Simulation summary

CdInAsS [R3m] was studied in DFT (r2SCAN), where its electron-phonon coupling strength calculated with r2SCAN at a hole concentration of 0.1 per atom equals 0.35, its r2SCAN logarithmically averaged phonon energy ħω_log at a doping of 0.1 holes per atom equals 8.4 meV, its superconducting Tc from an anisotropic r2SCAN calculation at a hole concentration of 0.1 per atom equals 0.2 K and its r2SCAN-calculated critical temperature for superconductivity at a hole doping level of 0.1 per atom equals 0.1 K.